First-principles data

Q: What does vdW-DF2 give for Ag3 Ni5 Sn4 Zr4 (space group #215)?
A: The cell volume is 301.0 Å³ and the number of atoms in the cell is 16.

Q: What does r2SCAN+D4 give for ZrCl3 (space group C2/m)?
A: The unit cell volume is 417.9 Å³, the number of atoms in the cell is 16 and the volume per atom is 26.12 Å³.

Task: estimate the r²SCAN result for Cd1 F6 Mg1 Pb1 (space group #163).
Answer: conventional cell volume (18 atoms) 275.4 Å³

Task: estimate the PBEsol result for Co5 Si1 (space group #123).
Answer: unit cell volume 62.39 Å³ and number of atoms in the cell 6